Calculated properties

BiNa₂S₄Sb (No. 11) | r2SCAN, of the electrons alone, at long wavelengths | birefringence δ 0.767 | refractive index n 2.754
powellite (calcium molybdate) | HSE06, of the electrons alone, at long wavelengths | birefringence δ 0.001 | refractive index n 1.873; vs lab value: size of the birefringence = 0.011 (powellite, at 589 nm), refractive index = 1.974 (powellite, tetragonal, at 589 nm)
AuClSZn (No. 26) | HSEsol, of the electrons alone, at long wavelengths | birefringence δ 0.187 | refractive index n 2.043
tetragonal silver thiogallate | r2SCANh, of the electrons alone, at long wavelengths | birefringence δ 0.057 | refractive index n 2.407; vs lab value: size of the birefringence = 0.054 (ne < no), refractive index = 2.32 (chalcopyrite)
CaHgO2 (R-3m) | r2SCAN0, of the electrons alone, at long wavelengths | birefringence δ 0.239 | refractive index n 1.882
O₇SbY₃ (No. 63) | r2SCAN, of the electrons alone, at long wavelengths | birefringence δ 0.007 | refractive index n 1.981